At the r2SCAN+rVV10 level, Y4NiTe2Se (P2/m) shows an electron occupation of the 5p subshell per tellurium atom of 4.6, a mean energy of the filled tellurium 5p states measured from the Fermi level of -3.81 eV, an electron occupation of the 4p subshell per selenium atom of 4.6 and a mean energy of the filled selenium 4p states measured from the Fermi level of -4.80 eV.
At the r2SCAN level, HfTiAg2 (P4mm, #99) shows an electron occupation of the 5d subshell per hafnium atom of 3.2, a mean energy of the filled hafnium 5d states measured from the Fermi level of -1.78 eV, an electron occupation of the 3d subshell per titanium atom of 2.9, a mean energy of the filled titanium 3d states measured from the Fermi level of -1.29 eV, an electron occupation of the 4d subshell per silver atom of 9.7 and a mean energy of the filled silver 4d states measured from the Fermi level of -5.39 eV.
At the PET-OMat-S+D3(BJ) (machine-learned potential) level, MgZn2Cl6 (C2/m) (on the lattice of MgCd2Cl6) (remark: without LO-TO splitting) shows a top zone-centre optical mode of 293 cm^-1.
According to r2SCAN+rVV10, hexagonal WB2(0001)/orthorhombic ZrSi(111) has a work of separation of 4.20 J/m², a shortest interfacial contact distance of 2.47 Å and a CPD of 0.72 eV.
At the r2SCAN+rVV10 level, the (110) surface of CsSH (I4/m) (ending in H over Cs2S2) shows a mean specific surface energy of 0.25 J/m², an ESS − EV (filled surface states) of 0.25 eV and a directionally averaged mean tensile surface stress f of 0.2 N/m.
At the r2SCAN+U+rVV10 level, Ni(BF4)2 (C2/c) shows a VBM offset between the two spin channels of 0.11 eV and an energy separation between the spin-up and spin-down conduction band minima of 2.49 eV.
According to r2SCAN, Cs3Ag2ZnF9 (P4/mmm, #123) has a volume-specific absorption cross-section σ_abs/V of a small sphere in H₂O (400–700 nm) of 2.9 μm²/μm³ and a volume-specific absorption cross-section σ_abs/V of a small sphere in H₂O (700–1350 nm) of 40 μm²/μm³.
At the r2SCAN level, Ca2Pt2Ag (Immm, #71) shows a reflectance (λ = 450 nm) of 42 %, a reflectance (λ = 550 nm) of 46 %, a reflectance (λ = 633 nm) of 47 % and a reflectance (λ = 650 nm) of 46 %.
According to r2SCAN, AgZn2AlO4 (I-42m) has a Kurtz–Perry effective second-harmonic generation coefficient dKP of 18.3 pm/V, a d_max for E(2ω) ∥ E(ω) of 25.0 pm/V and a Miller's ratio of 0.576 pm/V.
At the r2SCAN+rVV10 level, Ba6Sb2I3Cl (C2/m, #12) shows an electron occupation of the 5p subshell per iodine atom of 5.7, a mean energy of the filled iodine 5p states measured from the Fermi level of -5.43 eV, an electron occupation of the 3p subshell per chlorine atom of 5.8 and a mean energy of the filled chlorine 3p states measured from the Fermi level of -6.67 eV.
At the r2SCAN level, MgScInS4 (Imma, #74) (300 K) shows an a-axis lattice thermal conductivity of a single 100 nm grain of 4.0 W/m-K, a lattice thermal conductivity along the b axis within a single 100 nm grain of 4.3 W/m-K and a κL ∥ c (within one 100 nm grain) of 3.7 W/m-K.
At the r2SCAN+rVV10 with HSE06 band edges level, hexagonal HfB2(0001)/cubic ErAuSn(110) (remark: this method failed a lab check: a barrier's change between two metals on one substrate; 4f levels left out) shows an electron injection barrier of 0.0693 eV and a hole injection barrier of -0.0425 eV.
According to r2SCAN, Li3AgU3Se8 (R-3m) has an energy above hull (E_hull) of 44 meV per atom, a cohesive energy per atom of 4.30 eV/atom, a crystal density of 6.60 g/cm^3 and a ΔEf with SOC of -1.353 eV/atom.
According to r2SCAN+rVV10, RbYMnSe3 (Cmcm, #63) has a mean atoms-in-molecules (AIM) basin volume for Rb of 28.3 Å3, a mean atoms-in-molecules (AIM) basin volume for Y of 15.1 Å3, a mean atoms-in-molecules (AIM) basin volume for Mn of 14.2 Å3 and a mean atoms-in-molecules (AIM) basin volume for Se of 37.9 Å3.
According to PBEsol+DMFT, RuPt (P-3m1, #164) has a maximum PM-phase persistent d-shell moment of 0.161 μB, a maximum equal-time d-shell moment of 1.599 μB and a m*/m_band of 1.113.
At the r2SCAN+rVV10 level, RbKHgSe (F-43m, #216) shows an energy above hull (E_hull) of 63 meV per atom, a cohesive energy per atom of 2.21 eV/atom, a crystal density of 5.21 g/cm^3 and a ΔEf with SOC of -0.900 eV/atom.